Calculated properties

With PBE+D3(BJ), we obtain for orthorhombic Sb₂CO₅ (Imm2) a unit cell volume (Z = 2) of 208.6 Å³.